Calculated properties

Compound	Space group	System	Theory	Result
MgCdZn2Te4	I-42m	-	r2SCAN+rVV10	averaged Mg self-IFC 87 N/m; averaged Cd self-IFC 82 N/m; averaged Zn self-IFC 79 N/m; averaged Te self-IFC 111 N/m
InSbTe3	R3m	-	vdW-DF3-opt2	net magnetization 0.00 μ_B/atom
CdO	Fm$\bar{3}$m, no. 225	positive charge carriers (holes)	HSE06 + spin-orbit coupling	(PF/τ)_max (300 K) 100 ×10¹⁰ W/(m K² s); (PF/τ)_max (600 K) 200 ×10¹⁰ W/(m K² s); (PF/τ)_max (900 K) 250 ×10¹⁰ W/(m K² s)
Y$_3$Pt$_2$Ag	Cmmm, no. 65	-	r²SCAN	rigidity modulus 35.3 GPa; modulus of elasticity 95.1 GPa; Poisson's ratio (μ) 0.35; ρ$_{calc}$ 9.68 g cm⁻³; inverse volume compressibility 103 GPa; universal elastic anisotropy (A$_U$) 0.01
Gd$_4$Zr$_3$O$_{12}$	P$\bar{1}$, no. 2	-	r²SCAN	bulk elastic modulus 166 GPa
V$_{12}$MnGe$_3$	Pmmm, no. 47	-	r²SCAN	logarithmic volume derivative of the magnetic moment 5.80; inverse volume compressibility 180 GPa
GaAl2PAs2	I-4m2	+1.2% biaxial strain in the (001) plane	r²SCAN	calculated E$_g$^dir 1.715 eV
CsVIO$_6$	P312, no. 149	-	r²SCAN	absolute local spin moment on V including SOC 0.70 Bohr magnetons